First-principles data

We ran PBEsol+DMFT on Ruddlesden–Popper Sr3V2O7 (uniaxial [100] strain of +1.2%) and found that its electronic heat capacity coefficient γ is 19.98 mJ/(mol K²).